Calculated properties

## tetragonal NbW3 (space group #123)
PET-OMAD-S (machine-learned potential) results
wavenumber of the lowest-lying optical phonon at the Brillouin zone centre (negative if imaginary): 144.2 cm-1
average linear thermal expansion coefficient at 300 K: 5.103 10⁻⁶/K
heat-capacity-weighted average of the mode Grüneisen parameters at 300 K: 1.619
Cp(300 K): 95.20 J/(mol K)
third-law entropy at 298.15 K: 130.92 J/(mol K)

## cubic HfZr3O (space group #221)
PET-OMAD-S (machine-learned potential) results
wavenumber of the lowest-lying optical phonon at the Brillouin zone centre (negative if imaginary): 125.2 cm-1
average linear thermal expansion coefficient at 300 K: 7.191 10⁻⁶/K
heat-capacity-weighted average of the mode Grüneisen parameters at 300 K: 1.289
Cp(300 K): 114.10 J/(mol K)
third-law entropy at 298.15 K: 163.15 J/(mol K)